Formula & Space group & Method & Result \\
\hline
defect chalcopyrite ZnGa2Se4 & I-4 & r²SCAN & cell volume V (14 atoms) 338.9 Å³ \\
SrMg$_2$As$_2$ & I4/mmm & HSE06 & unit cell volume (Z = 2) 243.2 Å³ \\
Sc$_2$Zr$_3$Ti$_3$P$_4$ & Pmm2 & SevenNet-l3i5 (machine-learned potential) & cell volume V 206.4 Å³; number of atoms in the cell 12 \\
Sr$_2$CaCd & P-4m2 & r²SCAN & unit cell volume 661.6 Å³; number of formula units Z 4 \\
In$_3$PAsSb & Imm2 & GGA-PBE & unit cell volume (12 atoms) 368.5 Å³ \\
Na2Si2O5 & P21/c & r²SCAN & conventional cell volume (Z = 4) 485.6 Å³ \\
TiMo$_5$Ge$_2$ & P-4m2 & r²SCAN & unit cell volume 120.6 Å³; number of formula units Z 1 \\
TiTaMoRu$_3$ & P3m1 & optB86b-vdW & unit cell volume (6 atoms) 89.93 Å³; volume per atom 14.99 Å³ \\
MgFeIrO$_6$ & P-31c & r²SCAN+U & unit cell volume 186.1 Å³; number of formula units Z 2 \\
Mg$_5$Al & P2/m & GGA-PBEsol & cell volume V 255.8 Å³; number of formula units Z 2 \\
LaPd$_3$Be & Pm-3m & GGA-PBEsol & volume of the conventional unit cell 85.10 Å³; number of atoms in the cell 5 \\
Ag$_2$Au$_9$In & P4/mmm & r²SCAN & cell volume 213.0 Å³; number of formula units Z 1 \\